Calculated properties

DFT (r2SCAN) gives RhLaGe3 (#107) an rms electron speed at E_F of 0.62 ×10⁶ m/s, an electron–phonon coupling-weighted log-average phonon energy ħω_log of 15 meV, a λ-weighted rms phonon frequency √⟨ω²⟩ of 17 meV, an EPC constant λ × second moment of the phonon energy ⟨ω²⟩ of 110 meV², a λ-weighted median phonon energy of 14 meV and a maximum phonon energy of 33 meV.

r2SCAN+rVV10 predicts that C8H12Cl2O4 (#14) has an electron effective mass of 8.80 m0.

DFT (r2SCAN) gives Ir5Pu2B4 (#69) a computed band gap E_g of 0.00 eV.

DFT (r2SCAN) gives Pd2NaK3F9 (#164) an energy above the ground-state hull of 18 meV per atom, a cohesive energy of 3.66 eV per atom and a ρ_calc of 3.86 g/cm³.

r2SCAN+rVV10 gives cubic GaP(110) on top of orthorhombic V2MoO8(010) a shortest interatomic distance across the interface of 1.63 Å.

DFT (r2SCAN) gives Rh2TaCa (#123) a shear modulus of 50.7 GPa, an E of 134 GPa, a Poisson's ratio of 0.32, a ρ_calc of 9.68 g/cm³, a K of 121 GPa and a universal elastic anisotropy index of 0.28.

DFT (PBEsol) gives NbZr6Y5N12 (#123) a total magnetic moment per atom of 0.00 μ_B/atom.

r2SCAN+rVV10 gives RuSi2Se2 (P21/c) a ΔE_f of -0.28 eV per atom.